Task: estimate the r2SCAN meta-GGA result for SrPd<sub>4</sub>Si<sub>2</sub> [P4<sub>2</sub>/mnm].
Answer: colour CIELAB (L*) 81, colour CIELAB (a*) 3, colour CIELAB (b*) 6 and colour CIELAB (C*) 7

Task: estimate the r2SCAN meta-GGA result for MgIr<sub>4</sub>B<sub>4</sub> [P4<sub>2</sub>/n].
Answer: field gradient Vzz (Mg) 4.10 ×10²¹ V/m², field gradient's asymmetry (Mg) 0.00, quadrupole coupling size (Mg) 19.7 MHz, highest NQR line (Mg) 5.92 MHz, field gradient Vzz (B) 1.62 ×10²¹ V/m² and field gradient's asymmetry (B) 0.52

Q: What does r2SCAN meta-GGA give for Sc<sub>6</sub>GeTe<sub>3</sub>Se<sub>2</sub> [C2/m]?
A: The states at the Fermi level per eV per atom of its element (Sc 3d) is 0.88, the states at the Fermi level per eV per atom of its element (Ge 4s) is 0.005, the states at the Fermi level per eV per atom of its element (Ge 4p) is 0.060, the states at the Fermi level per eV per atom of its element (Te 5s) is 0.004, the states at the Fermi level per eV per atom of its element (Te 5p) is 0.071 and the states at the Fermi level per eV per atom of its element (Se 4p) is 0.038.

Task: estimate the r2SCAN meta-GGA result for RbNaTlF3 [P21/m].
Answer: energy above hull 59 meV/atom, cohesive energy 3.60 eV/atom, density 5.08 g/cm³ and formation energy with spin-orbit coupling -2.482 eV/atom

Q: What does r²SCAN+U+rVV10 give for SnVO2 [P21/c] (remark: the magnetic order is undecided)?
A: The largest atomic moment is 1.50 μB, the magnetisation is 0.00 T, the size of the spin polarisation at Fermi level is 0.00 % and the lead of parallel spins over the best other order is -3 meV per magnetic atom.

Q: What does r²SCAN+rVV10 with HSE06 band edges give for F<sub>Te</sub> in ordered Hg<sub>0.5</sub>Cd<sub>0.5</sub>Te<sub>0.5</sub>Se<sub>0.5</sub> [R3m] (remark: further charges may be stable)?
A: The transition level above valence band (+1/-1) is 0.36 eV and the transition level below conduction band (+1/-1) is 0.05 eV.

Q: What does PET-OMat-S (machine-learned potential) give for Va<sub>H</sub><sup>×</sup> (site 2 of 3) in LiH<sub>3</sub>Se<sub>2</sub>O<sub>6</sub> [P1] (72-atom host supercell, chemical potentials taken from the elemental phases)?
A: The formation energy is 2.03 eV.

Q: What does r²SCAN+U+rVV10 give for RbPbCoCl<sub>5</sub> [C2/c]?
A: The hole mass (at 2° from c) is 0.90 m_e, the hole mass (along b) is 6.2 m_e and the hole mass (at 2° from the normal to the bc plane) is 15 m_e.